Calculated properties

In the lab, unstrained ZnS (sphalerite, F-43m) shows a band gap of 3.6 eV. According to GW (G₀W₀@PBE), zinc blende ZnS (F-43m, cubic) ((001) biaxial strain, ε = -2%) has a computed smallest direct gap of 3.398 eV.
At the r²SCAN level, CsZn4SnAs2 (P-6m2) shows a volume of 24.4 Å³/atom.
At the GGA-PBE level, Ga3V (I4/mmm, tetragonal) shows a density of 7.25 g/cm³, an energy above competing phases of 53 meV/atom, a cohesive energy of 3.47 eV/atom and a states at Fermi level of 0.25 per eV per atom.
At the r²SCAN level, RbVTeO6 (P1) shows a volume of 14.1 Å³/atom.
At the r²SCAN level, Co3P8Rh (P1, triclinic) shows a volume of 13.5 Å³/atom.
At the WC level, Cu2GaTi (Fm-3m, cubic) shows a density of states within about 0.2 eV of the Fermi level of 0.409 states/eV per atom and a mean Fermi velocity of 5.096 10⁵ m/s.
According to r²SCAN, Mn2N4V (Fd-3m, cubic) has a density of 5.25 g/cm³, an energy above competing phases of 96 meV/atom, a cohesive energy of 4.96 eV/atom and a states at Fermi level of 0.24 per eV per atom.
According to r²SCAN, CaAuAl (Pnma) has a density of 6.88 g/cm³, an energy above competing phases of -56 meV/atom, a cohesive energy of 3.78 eV/atom and a states at Fermi level of 0.33 per eV per atom.